InGa3N2As2 [R3m] (at 4 GPa) was studied in BEEF-vdW, where its calculated band gap equals 0.00 eV.

Within r²SCAN, SrRhCu₂ [Pmmn, #59] is found to have a calculated band gap of 0.00 eV.

Within HSE06+D3(BJ), C₆H₁₁NO₂ [P1̄, #2] (+1.5% uniaxial strain along [010], other dimensions held) (remark: doubtful: a label or description may not fit the structure that was computed) is found to have a calculated band gap of 6.58 eV.

BaRuO₄ [P2₁/c, #14] was studied in HSE06, where its calculated band gap equals 2.50 eV.